Crystal & Space group & Method & Result \\
\hline
Zr₂FeSi & Amm2, No. 38 & r²SCAN & plasma frequency 2.08 eV; rms Fermi velocity 2.35 ×10⁵ m/s; resistivity times mean free path 28.7 ×10⁻¹⁶ Ω m²; lowest plasma frequency 1.31 eV; highest plasma frequency 2.64 eV; resistivity times mean free path along best axis 18.6 ×10⁻¹⁶ Ω m² \\
YAg₂Zn₅ & Immm, No. 71 & r²SCAN & plasma frequency 5.66 eV; rms Fermi velocity 7.79 ×10⁵ m/s; resistivity times mean free path 12.7 ×10⁻¹⁶ Ω m²; lowest plasma frequency 4.68 eV; highest plasma frequency 6.51 eV; resistivity times mean free path along best axis 10.1 ×10⁻¹⁶ Ω m² \\
CaSn₂Se₄ & Cmcm, No. 63 & r²SCAN+rVV10 & plasma frequency 1.77 eV; rms Fermi velocity 3.59 ×10⁵ m/s; resistivity times mean free path 61.4 ×10⁻¹⁶ Ω m²; lowest plasma frequency 0.92 eV; highest plasma frequency 2.52 eV; resistivity times mean free path along best axis 32.4 ×10⁻¹⁶ Ω m² \\
Pd₃PtAu₁₂ & P4/mmm, No. 123 & r²SCAN & plasma frequency 6.83 eV; rms Fermi velocity 9.63 ×10⁵ m/s; resistivity times mean free path 10.6 ×10⁻¹⁶ Ω m²; lowest plasma frequency 6.80 eV; highest plasma frequency 6.87 eV; resistivity times mean free path along best axis 10.4 ×10⁻¹⁶ Ω m² \\
Mg₈PtIn₅ & I4̄m2, No. 119 & r²SCAN & plasma frequency 4.21 eV; rms Fermi velocity 6.56 ×10⁵ m/s; resistivity times mean free path 20.0 ×10⁻¹⁶ Ω m²; lowest plasma frequency 4.20 eV; highest plasma frequency 4.25 eV; resistivity times mean free path along best axis 19.4 ×10⁻¹⁶ Ω m² \\
Hf₂Si & I4/mcm, No. 140 & r²SCAN & plasma frequency 3.53 eV; rms Fermi velocity 4.73 ×10⁵ m/s; resistivity times mean free path 20.6 ×10⁻¹⁶ Ω m²; lowest plasma frequency 2.80 eV; highest plasma frequency 4.66 eV; resistivity times mean free path along best axis 12.3 ×10⁻¹⁶ Ω m² \\
C14 Laves phase TiFe₂ & P6₃/mmc, No. 194 & r²SCAN & plasma frequency 3.01 eV; rms Fermi velocity 3.10 ×10⁵ m/s; resistivity times mean free path 18.0 ×10⁻¹⁶ Ω m²; lowest plasma frequency 2.77 eV; highest plasma frequency 3.43 eV; resistivity times mean free path along best axis 13.5 ×10⁻¹⁶ Ω m² \\
Ti₃PdAl₂ & Cmmm, No. 65 & r²SCAN & plasma frequency 3.08 eV; rms Fermi velocity 3.42 ×10⁵ m/s; resistivity times mean free path 19.9 ×10⁻¹⁶ Ω m²; lowest plasma frequency 2.72 eV; highest plasma frequency 3.48 eV; resistivity times mean free path along best axis 14.1 ×10⁻¹⁶ Ω m² \\
Rh₂PdGe₂ & P4/mbm, No. 127 & r²SCAN & plasma frequency 4.33 eV; rms Fermi velocity 5.20 ×10⁵ m/s; resistivity times mean free path 14.8 ×10⁻¹⁶ Ω m²; lowest plasma frequency 3.88 eV; highest plasma frequency 5.12 eV; resistivity times mean free path along best axis 10.9 ×10⁻¹⁶ Ω m² \\
Ca₃In₈ & C2/m, No. 12 & r²SCAN & plasma frequency 5.23 eV; rms Fermi velocity 7.96 ×10⁵ m/s; resistivity times mean free path 15.5 ×10⁻¹⁶ Ω m²; lowest plasma frequency 4.00 eV; highest plasma frequency 5.75 eV; resistivity times mean free path along best axis 12.7 ×10⁻¹⁶ Ω m² \\
La₆CoRhIr₂ & R3, No. 146 & r²SCAN & plasma frequency 2.42 eV; rms Fermi velocity 3.72 ×10⁵ m/s; resistivity times mean free path 33.0 ×10⁻¹⁶ Ω m²; lowest plasma frequency 2.29 eV; highest plasma frequency 2.66 eV; resistivity times mean free path along best axis 27.6 ×10⁻¹⁶ Ω m² \\
Y3PtZn3 & Imm2 & r²SCAN & plasma frequency 3.22 eV; rms Fermi velocity 3.39 ×10⁵ m/s; resistivity times mean free path 17.3 ×10⁻¹⁶ Ω m²; lowest plasma frequency 2.00 eV; highest plasma frequency 3.94 eV; resistivity times mean free path along best axis 12.1 ×10⁻¹⁶ Ω m² \\
Sc₃Mg₃Rh₂ & P6̄2m, No. 189 & r²SCAN & plasma frequency 3.39 eV; rms Fermi velocity 3.47 ×10⁵ m/s; resistivity times mean free path 16.9 ×10⁻¹⁶ Ω m²; lowest plasma frequency 3.15 eV; highest plasma frequency 3.50 eV; resistivity times mean free path along best axis 14.7 ×10⁻¹⁶ Ω m² \\
Sr₂NiZn₆ & P3̄m1, No. 164 & r²SCAN & plasma frequency 4.46 eV; rms Fermi velocity 5.77 ×10⁵ m/s; resistivity times mean free path 15.2 ×10⁻¹⁶ Ω m²; lowest plasma frequency 4.24 eV; highest plasma frequency 4.57 eV; resistivity times mean free path along best axis 14.6 ×10⁻¹⁶ Ω m² \\
Cs₂AcU₃O₁₂ & R3̄m, No. 166 & r²SCAN & plasma frequency 0.56 eV; rms Fermi velocity 0.64 ×10⁵ m/s; resistivity times mean free path 109 ×10⁻¹⁶ Ω m²; lowest plasma frequency 0.50 eV; highest plasma frequency 0.66 eV; resistivity times mean free path along best axis 77.3 ×10⁻¹⁶ Ω m² \\
Nb₂MnPd & P4/mmm, No. 123 & r²SCAN & plasma frequency 4.32 eV; rms Fermi velocity 5.13 ×10⁵ m/s; resistivity times mean free path 14.1 ×10⁻¹⁶ Ω m²; lowest plasma frequency 2.14 eV; highest plasma frequency 5.08 eV; resistivity times mean free path along best axis 10.3 ×10⁻¹⁶ Ω m² \\
La₂PtGa₅ & Cmcm, No. 63 & r²SCAN & plasma frequency 3.13 eV; rms Fermi velocity 5.24 ×10⁵ m/s; resistivity times mean free path 27.6 ×10⁻¹⁶ Ω m²; lowest plasma frequency 2.72 eV; highest plasma frequency 3.33 eV; resistivity times mean free path along best axis 23.5 ×10⁻¹⁶ Ω m² \\
LaRuZn₂ & Pnma, No. 62 & r²SCAN & plasma frequency 2.61 eV; rms Fermi velocity 2.75 ×10⁵ m/s; resistivity times mean free path 21.6 ×10⁻¹⁶ Ω m²; lowest plasma frequency 1.54 eV; highest plasma frequency 3.25 eV; resistivity times mean free path along best axis 13.4 ×10⁻¹⁶ Ω m² \\
BaBi₃ & Cmcm, No. 63 & r²SCAN+rVV10 & plasma frequency 4.97 eV; rms Fermi velocity 8.69 ×10⁵ m/s; resistivity times mean free path 19.1 ×10⁻¹⁶ Ω m²; lowest plasma frequency 2.70 eV; highest plasma frequency 5.86 eV; resistivity times mean free path along best axis 14.6 ×10⁻¹⁶ Ω m² \\
YTi₂Sn & Cmcm, No. 63 & r²SCAN & plasma frequency 1.99 eV; rms Fermi velocity 2.70 ×10⁵ m/s; resistivity times mean free path 35.8 ×10⁻¹⁶ Ω m²; lowest plasma frequency 1.57 eV; highest plasma frequency 2.42 eV; resistivity times mean free path along best axis 23.9 ×10⁻¹⁶ Ω m² \\
HfNbSi & I4/mmm, No. 139 & r²SCAN & plasma frequency 4.52 eV; rms Fermi velocity 5.43 ×10⁵ m/s; resistivity times mean free path 14.5 ×10⁻¹⁶ Ω m²; lowest plasma frequency 3.80 eV; highest plasma frequency 4.84 eV; resistivity times mean free path along best axis 13.2 ×10⁻¹⁶ Ω m² \\
NiPd6Pt & P4/mmm & r²SCAN & plasma frequency 5.44 eV; rms Fermi velocity 3.61 ×10⁵ m/s; resistivity times mean free path 7.92 ×10⁻¹⁶ Ω m²; lowest plasma frequency 4.93 eV; highest plasma frequency 5.67 eV; resistivity times mean free path along best axis 7.34 ×10⁻¹⁶ Ω m² \\
Y₃RhPt₂Sn₃ & P6̄2m, No. 189 & r²SCAN & plasma frequency 3.65 eV; rms Fermi velocity 5.31 ×10⁵ m/s; resistivity times mean free path 20.2 ×10⁻¹⁶ Ω m²; lowest plasma frequency 2.69 eV; highest plasma frequency 5.05 eV; resistivity times mean free path along best axis 10.6 ×10⁻¹⁶ Ω m² \\
Hf₃PdZn₂ & P4mm, No. 99 & r²SCAN & plasma frequency 2.82 eV; rms Fermi velocity 3.23 ×10⁵ m/s; resistivity times mean free path 22.0 ×10⁻¹⁶ Ω m²; lowest plasma frequency 1.48 eV; highest plasma frequency 3.30 eV; resistivity times mean free path along best axis 16.8 ×10⁻¹⁶ Ω m² \\
Zr3Rh3Zn2 & P63/mcm & r²SCAN & plasma frequency 3.86 eV; rms Fermi velocity 3.73 ×10⁵ m/s; resistivity times mean free path 13.3 ×10⁻¹⁶ Ω m²; lowest plasma frequency 3.14 eV; highest plasma frequency 4.99 eV; resistivity times mean free path along best axis 8.22 ×10⁻¹⁶ Ω m² \\
Ba2MgPd4Bi3 & P-4m2 & r²SCAN+rVV10 & plasma frequency 3.63 eV; rms Fermi velocity 5.06 ×10⁵ m/s; resistivity times mean free path 20.5 ×10⁻¹⁶ Ω m²; lowest plasma frequency 2.28 eV; highest plasma frequency 4.14 eV; resistivity times mean free path along best axis 15.9 ×10⁻¹⁶ Ω m² \\
Co₅CuGa₆ & P2/m, No. 10 & r²SCAN & plasma frequency 3.35 eV; rms Fermi velocity 4.02 ×10⁵ m/s; resistivity times mean free path 19.5 ×10⁻¹⁶ Ω m²; lowest plasma frequency 2.57 eV; highest plasma frequency 3.82 eV; resistivity times mean free path along best axis 14.4 ×10⁻¹⁶ Ω m² \\
V₂FeCoIr₂Al₂ & P4̄m2, No. 115 & r²SCAN & plasma frequency 2.89 eV; rms Fermi velocity 2.83 ×10⁵ m/s; resistivity times mean free path 17.6 ×10⁻¹⁶ Ω m²; lowest plasma frequency 2.85 eV; highest plasma frequency 2.97 eV; resistivity times mean free path along best axis 16.8 ×10⁻¹⁶ Ω m² \\
CaAgSn₂ & I4/mmm, No. 139 & r²SCAN & plasma frequency 4.09 eV; rms Fermi velocity 7.51 ×10⁵ m/s; resistivity times mean free path 23.5 ×10⁻¹⁶ Ω m²; lowest plasma frequency 4.04 eV; highest plasma frequency 4.18 eV; resistivity times mean free path along best axis 21.5 ×10⁻¹⁶ Ω m² \\
Co2MoGa & Fm-3m & r²SCAN & plasma frequency 3.62 eV; rms Fermi velocity 3.03 ×10⁵ m/s; resistivity times mean free path 13.0 ×10⁻¹⁶ Ω m²; spin polarisation of current 94 % \\